We ran r2SCAN+rVV10 on Y₃Ge₅Br [Cmcm, no. 63] and found that its M_tot is 0.00 μB per formula unit. We ran DFT (r2SCAN) on HP-SnPtLa and found that its magnetic moment per formula unit is 0.00 μB. We ran DFT (r2SCAN) on HfScSi [Pmc2₁, no. 26] (remark: the magnetic order is undecided) and found that its magnetic moment per formula unit is 0.10 μB. When BiSr₃O₃Br₃ [R3m, no. 160] is calculated with HSEsol, the magnetic moment per formula unit is 0.00 μB. We ran r2SCAN+U on NiRaF₄ [Cmc2₁, no. 36] and found that its total magnetic moment per formula unit is 0.00 μB. When ZrCrCN [P4/mmm, no. 123] is calculated with DFT (PBEsol) (remark: another spin order may be lower), the total magnetic moment is 2.12 μB per formula unit. When Ni₄PdCoFe₂ [Pmmm, no. 47] is calculated with PW91 (remark: another spin order may be lower), the total magnetic moment is 10.20 μB per formula unit. We ran r2SCAN+U on MnK₂O₃ [Cmcm, no. 63] and found that its magnetic moment is 0.00 μB/formula unit. When PuCo₂CsCl₈ [R32, no. 155] is calculated with r2SCAN+U, the net moment is 1.00 μB/formula unit. When Nb₃LaTe₃O₁₈ [P3̄m1, no. 164] is calculated with DFT (PBEsol), the total magnetic moment is 0.00 μB per formula unit. We ran DFT (r2SCAN) on ZnPt₄Fe [P4/mmm, no. 123] (remark: another spin order may be lower) and found that its total spin moment per formula unit is 3.87 μB. We ran DFT (r2SCAN) on Al₄GaAgS₈ [P4̄2m, no. 111] and found that its total magnetic moment is 0.00 μB per formula unit. We ran r2SCAN+rVV10 on TiHf₂GeO₈ [I4̄, no. 82] and found that its net moment is 0.00 μB/formula unit. We ran r2SCAN+rVV10 on Li₂S [P4₂/mnm, no. 136] and found that its total magnetic moment is 0.00 μB/formula unit. When Zn₃S₂F₂ [I4̄m2, no. 119] is calculated with DFT (PBE), the net moment is 0.00 μB/formula unit. We ran DFT (PBEsol) on GdF₃ [P6₃/mmc, no. 194] and found that its total spin moment per formula unit is 7.0 μB. When V₂SrO₆ [C2/m, no. 12] is calculated with DFT (r2SCAN), the magnetic moment is 0.00 μB/formula unit. We ran DFT (r2SCAN) on NiZn₃O₄ [Cmmm, no. 65] (remark: not the ground state) and found that its M_tot is 2.0 μB per formula unit. When Ti6Ga2C [Fm-3m] is calculated with hybrid DFT (HSE06), the M_tot is 2.87 μB per formula unit. When CoMnNa₁₄O₉ [P3, no. 143] is calculated with PBE+U (remark: another spin order may be lower), the total spin moment is 8.0 μB per formula unit. We ran DFT (r2SCAN) on Cd₂Rh₅SiB₂ [Pmmm, no. 47] and found that its magnetic moment is 0.00 μB/formula unit. When NiCoRuW [Pmmm, no. 47] is calculated with DFT-LDA (remark: other calculations of this phase find no net moment), the magnetic moment per formula unit is 0.54 μB. When Au₇Pd₅ [C2/m, no. 12] is calculated with DFT (r2SCAN), the total magnetization per formula unit is 0.00 μB. When Ga₂GeAs₂ [R3m, no. 160] is calculated with DFT (r2SCAN), the magnetic moment per formula unit is 0.00 μB.